Simulation summary

BaNiTeO6 [P312] / r2SCAN+U / mean phonon frequency (Ba): 96 cm-1 / mean phonon frequency (Ni): 360 cm-1 / mean phonon frequency (Te): 250 cm-1 / mean phonon frequency (O): 466 cm-1
Zn$_2$HgO$_3$ [Fdd2] / r²SCAN / mean phonon frequency: 275 cm-1 / Debye temperature of the mean phonon frequency: 527 K / widest phonon gap: 45 cm-1 / zero point energy: 51.1 meV/atom / isochoric specific heat at 298 K: 0.329 J/(g K)
Mn$_2$AcSr$_3$O$_8$ [Amm2] / r2SCAN+U / mean phonon frequency: 284 cm-1 / Debye temperature of the mean phonon frequency: 544 K / widest phonon gap: 0 cm-1 / zero point energy: 52.7 meV/atom / isochoric specific heat at 298 K: 0.403 J/(g K)
alphaII-oxovanadium(V) phosphate / r2SCAN+rVV10 / mean phonon frequency (V): 367 cm-1 / mean phonon frequency (P): 618 cm-1 / mean phonon frequency (O): 513 cm-1
VSc$_2$MnO$_6$ [P1] / r2SCAN+U / mean phonon frequency (Mn): 197 cm-1 / mean phonon frequency (Sc): 276 cm-1 / mean phonon frequency (V): 310 cm-1 / mean phonon frequency (O): 424 cm-1
CuInHfS4 [Imma] / r²SCAN / mean phonon frequency (Cu): 113 cm-1 / mean phonon frequency (In): 115 cm-1 / mean phonon frequency (Hf): 101 cm-1 / mean phonon frequency (S): 254 cm-1
ScCu$_2$YTe$_4$ [P2/m] / r2SCAN+rVV10 / mean phonon frequency (Y): 128 cm-1 / mean phonon frequency (Cu): 119 cm-1 / mean phonon frequency (Sc): 168 cm-1 / mean phonon frequency (Te): 109 cm-1
C$_2$H$_{10}$N$_2$O$_{12}$S$_4$Zn$_3$ [C2/c] / r2SCAN+rVV10 / mean phonon frequency (N): 716 cm-1 / mean phonon frequency (H): 1766 cm-1 / mean phonon frequency (Zn): 173 cm-1 / mean phonon frequency (C): 831 cm-1 / mean phonon frequency (S): 496 cm-1 / mean phonon frequency (O): 454 cm-1
Pd$_2$GeO$_6$ [C2/m] / r2SCAN+rVV10 / mean phonon frequency (Pd): 276 cm-1 / mean phonon frequency (Ge): 259 cm-1 / mean phonon frequency (O): 509 cm-1
AlLiK$_2$H$_6$ [R$\bar{3}$m] / r²SCAN / mean phonon frequency (K): 126 cm-1 / mean phonon frequency (Li): 317 cm-1 / mean phonon frequency (Al): 294 cm-1 / mean phonon frequency (H): 956 cm-1
Sn$_4$Ni$_3$ [C2/m] / r²SCAN / mean phonon frequency (Ni): 170 cm-1 / mean phonon frequency (Sn): 123 cm-1
K2TiS3 [C2/c] / r2SCAN+rVV10 / mean phonon frequency (K): 109 cm-1 / mean phonon frequency (Ti): 261 cm-1 / mean phonon frequency (S): 213 cm-1